r²SCAN+rVV10 predicts that Cd3ZnSe4 (P-43m) has a cell volume V (8 atoms) of 214.4 Å³.
r²SCAN+U gives BiCsCuF6 (#1) a cell volume V of 175.7 Å³ and a number of formula units Z of 1.
r2SCAN gives ClO8Pb2Se2V (#4) a cell volume V (28 atoms) of 444.6 Å³.
MEAM (force field) gives Co7Fe (#187) a cell volume V of 89.45 Å³ and a number of formula units Z of 1.
r2SCAN gives PdH (F-43m) a cell volume V (8 atoms) of 74.40 Å³.
GFN1-xTB (tight binding) gives GeSi7 (#121) a cell volume V of 356.6 Å³ and a number of formula units Z of 2.
r2SCAN predicts that CsNa2As (R-3m) has a cell volume V (hexagonal axes, Z = 3) of 411.9 Å³.
PBE+U predicts that AsCrFO4 (#62) has a cell volume V (28 atoms) of 372.7 Å³ and a volume per atom of 13.31 Å³.
SevenNet-l3i5 (machine-learned potential) predicts that NbO3Sr (#140) has a cell volume V of 271.7 Å³ and a number of atoms in the cell of 20.
PBE+D3(BJ) predicts that S7SeTaW3 (#156) has a cell volume V (12 atoms) of 216.4 Å³.
r²SCAN+rVV10 gives AtBr2Na (#166) a cell volume V (hexagonal axes, Z = 3) of 436.0 Å³.
SevenNet-0 (machine-learned potential) gives MoN2Ta (#44) a cell volume V (8 atoms) of 86.40 Å³.